With r2SCAN, we obtain for HfTi<sub>5</sub>Sb<sub>2</sub> in P-4m2 a unit-cell volume of 148.2 Å³, a number of atoms in the cell of 8 and a volume per atom of 18.52 Å³.

With r2SCAN, we obtain for PbHfO3 in Pbam a unit-cell volume (40 atoms) of 562.8 Å³ and a volume per atom of 14.07 Å³.